Computed values

Within r2SCAN+rVV10, Cr2AsTe6 in P-31m is found to have a modulus of rigidity (G) of 21.6 GPa, an E-modulus of 56.5 GPa, a Poisson ratio of 0.31, a crystal density of 6.61 g/cc, a B of 48.8 GPa and a universal elastic anisotropy index of 1.5.

Within r2SCAN meta-GGA, the (001) surface of wollastonite (CaSiO3) in P-1 (ending in O over Ca and SiO, from the bulk band edges) is found to have a surface IP of 6.52 eV.

Zn2SnSiN4 in Pna21, orthorhombic was studied in r2SCAN+rVV10, where its compression modulus equals 182 GPa.

PdAg2F5 in C2/m was studied in SevenNet-l3i5 (machine-learned potential), where its lowest ω_opt(Γ) (< 0 if imaginary) equals 51.79 cm⁻¹.

BaZnMnSe3 in Cmcm, orthorhombic (for T = 300 K) was studied in r2SCAN+rVV10, where its median free path ℓ of the phonons that carry heat equals 6.5 nm, its median vg of heat-carrying phonons equals 1.7 km/s and its median lifetime of heat-carrying phonons equals 4.1 ps.

Within HSE06 hybrid DFT, AuF4 in Fdd2, orthorhombic is found to have a max. abs. magnetic moment per Au atom (within atomic spheres) of 0.40 μB and a max. abs. magnetic moment per F atom (within atomic spheres) of 0.16 μB.

Within HSE06 hybrid DFT, BaPd2Sb2 in P21/m, monoclinic is found to have a calculated band-gap energy of 0.00 eV.

Within r2SCAN meta-GGA, Mg3VAu12 in P4/mmm is found to have a mean net atomic charge of Mg from Bader analysis of 1.65 e, a mean net atomic charge of V from Bader analysis of 1.21 e and a mean net atomic charge of Au from Bader analysis of -0.51 e.

P4/mcc TaTe4(100) on Pnma CaSc2O4(001) was studied in r2SCAN+rVV10 (remark: this method failed a lab check: work of separation), where its ideal work of separation equals 0.57 J m⁻².

Within HSE06 + spin-orbit coupling, the GaAs/In0.0625Al0.75Ga0.1875As0.9375Sb0.0625 heterojunction, pseudomorphic on GaAs(001) is found to have a band offset CBM(second layer) − CBM(first layer) of 0.187 eV, a band offset VBM(first layer) − VBM(second layer) of 0.262 eV, a calculated band gap of the first layer of 1.30 eV and a calculated band gap of the second layer of 1.75 eV.

Ti2Pd2InBi in I-42d, tetragonal was studied in r2SCAN meta-GGA, where its average Bader volume per Ti atom equals 12.2 Å3, its average Bader volume per Pd atom equals 23.5 Å3, its average Bader volume per In atom equals 22.4 Å3 and its average Bader volume per Bi atom equals 27.8 Å3.

Within r2SCAN with HSE06 band edges, phosphorus on the selenium site (PSe) in Ga5P3Se3 in Pmm2, orthorhombic (Wyck. 2h, x/a = 0.5, y/b = 0.34, z/c = 0.73, allowed chemical potentials that minimize the defect's E_f) (remark: further charges may be stable) is found to have a formation energy for EF in the middle of the band gap of 0.45 eV.

Fr2CrH4F10 in P21/c, monoclinic was studied in r2SCAN+U, where its zz component of the Fr electric-field-gradient tensor in its principal axis system equals 9.66 ×10²¹ V/m², its EFG asymmetry parameter η at the Fr site equals 0.43, its zz component of the Cr electric-field-gradient tensor in its principal axis system equals -10.2 ×10²¹ V/m², its EFG asymmetry parameter η at the Cr site equals 0.34, its size of the Cr NMR quadrupolar coupling CQ equals 37.0 MHz and its highest ν_NQR(Cr) equals 18.8 MHz.

Zr2Mn in P-3m1, trigonal was studied in r2SCAN meta-GGA, where its Zr 4d projected DOS at the Fermi level (states/eV per Zr atom) equals 0.68 and its Mn 3d projected DOS at the Fermi level (states/eV per Mn atom) equals 0.33.

Within r2SCAN meta-GGA, Gd3AsS5Cl2 in Cc, monoclinic is found to have a depth of the opposite-spin VBM below the overall VBM of 0.04 eV and an absolute difference between majority- and minority-spin CBM energies of 0.04 eV.

Within RPBE, bixbyite-type Tm2S3 is found to have a ΔEf of -2.03 eV atom⁻¹.